Simulation summary

[r2SCAN+rVV10] Tl5AgI6 (C2/m): unit cell volume (24 atoms) = 935.8 Å³
[PET-MAD-S 1.6 (machine-learned potential)] AuSbTe2 (Cmmm): cell volume V = 216.9 Å³, number of atoms in the cell = 8
[r2SCAN meta-GGA] Au5Al3 (Cmmm): cell volume V (Z = 2) = 262.9 Å³
[DFT (PBEsol)] Sr2PbZrO6 (Fm-3m): conventional cell volume = 582.4 Å³, number of formula units Z = 4, volume per atom = 14.56 Å³
[HSE06 hybrid DFT] CsScBr4 (P2_1/c): conventional cell volume = 968.4 Å³, number of atoms in the cell = 24
[r2SCAN+rVV10] Sn3IrS8 (C2/m): unit cell volume = 505.4 Å³, number of atoms in the cell = 24, volume per atom = 21.06 Å³
[r2SCAN meta-GGA] Ru2CoNiAl4 (I-4m2): unit cell volume = 398.5 Å³, number of atoms in the cell = 32
[DFT (PBE)] K2NiH7 (R-3m): volume of the unit cell (hexagonal axes, Z = 6) = 812.4 Å³